When monoclinic Al2Pd4Ba3 (space group C2/m, #12) is calculated with r2SCAN meta-GGA, the perceptual lightness L* is 76, the color coordinate a* is 1, the CIELAB yellow-blue coordinate b* is 7 and the chroma C* is 7.
When monoclinic RuLaSi2 (space group P21/m, #11) is calculated with r2SCAN meta-GGA, the perceptual lightness L* is 73, the color coordinate a* is 0.00, the CIELAB yellow-blue coordinate b* is 1 and the chroma C* is 1.
When CoSnSb (space group F-43m) is calculated with r2SCAN meta-GGA, the perceptual lightness L* is 73, the color coordinate a* is 1, the CIELAB yellow-blue coordinate b* is 0.00 and the chroma C* is 1.
We ran r2SCAN meta-GGA on rhombohedral Au3Pt3Zr2 (space group R32, #155) and found that its perceptual lightness L* is 77, its color coordinate a* is 0.00, its CIELAB yellow-blue coordinate b* is 3 and its chroma C* is 3.